Formula  Space group  Functional  Formation energy [eV/atom]
Cd2Hg2SeTe3  P3m1  r²SCAN  -0.38
C4H3FN2O2  P21/c  r2SCAN+rVV10  -0.60